{"formula": "CaCdFeF6", "sg": "#102", "xc": "r2SCAN+U shifted to the HSE06 gap", "static refractive index n(0)": 1.50, "high-frequency dielectric constant": 2.26, "n at 589 nm": 1.52, "long-wavelength Δn": 0.022, "Δn at 589 nm": 0.025, "Vd": 58}
{"formula": "TiNb3In", "sg": "#12", "xc": "DFT (r2SCAN)", "electric field gradient (EFG) Vzz at titanium nuclei [×10²¹ V/m²]": 3.29, "electric field gradient asymmetry η at the titanium nucleus": 0.62, "size of the Ti NMR quadrupolar coupling CQ [MHz]": 19.6, "position of the highest-frequency peak in the titanium NQR spectrum [MHz]": 4.04}
{"formula": "BaDy2O4", "sg": "Pnma", "xc": "DFT (r2SCAN)", "square root of the a-axis mean-square displacement of O at 298 K [Å]": 0.084, "rms vibrational amplitude of O in the b direction at 298 K [Å]": 0.075, "root-mean-square displacement of oxygen along the c axis at 298 K [Å]": 0.083}
{"formula": "FeNiRh4In2", "sg": "#123", "xc": "DFT (r2SCAN)", "atomic volume [A^3/atom]": 14.7}